formula & space group & functional & remark & result \\
\hline
CaBi$_{2}$SiO$_{6}$ & Pna2$_{1}$, No. 33 & r²SCAN & - & ΔE$_{f}$ -2.27 eV per atom \\
ScIr on O-terminated diamond(111) & - & r2SCAN with HSE06 band edges & this method failed its lab check & electron injection barrier 4.36 eV; hole injection barrier 0.94 eV \\
SrTiO$_{3}$(100)/Cu$_{3}$NbSe$_{4}$(100) & - & r2SCAN+rVV10 & - & shortest interatomic distance across the interface 1.84 angstrom \\
SrLaAuSe3 & Cmcm & r2SCAN+rVV10 & has imaginary modes & phonon ω$_{min}$ (imaginary modes negative) -16 cm-1; ω$_{max}$ 197 cm-1; maximum longitudinal phonon frequency at the Gamma point 197 cm-1 \\